Computed values

With DFT-r2SCAN, we obtain for Sr2CdO3 (Immm) a magnetic moment per formula unit of 0.00 μB.

Calculations on Er2Cu(SO4)2(SeO3)2 (P-1) with r2SCAN+U (remark: 4f moments left out; the magnetic order is undecided) yield a magnetic moment per formula unit of 1.00 μB.

With r2SCAN+rVV10, we obtain for FeGa2F9 (P-3c1) a magnetic moment per formula unit of 0.00 μB.

With r2SCAN+rVV10, we obtain for K2Si4O9 (P63/m) a magnetic moment per formula unit of 0.00 μB.

With PBE+U, we obtain for V5MnO9F3 (Amm2) (remark: another spin order may be lower) a magnetic moment per formula unit of 11.00 μB.

Calculations on Ni5InAl4 (P4/mmm) with DFT-r2SCAN yield a magnetic moment per formula unit of 0.00 μB.

With DFT-PBE, we obtain for τ-AlMn (P4/mmm) (remark: other calculations of this phase find no net moment) a magnetic moment per formula unit of 2.34 μB.

With DFT-r2SCAN, we obtain for MgZr2 (R-3m) a magnetic moment per formula unit of 0.00 μB.